First-principles data

We ran r2SCAN on tetragonal K4Mg4As2BiSb in I4mm, tetragonal and found that its unit cell volume is 713.7 Å³ and its number of atoms in the cell is 24.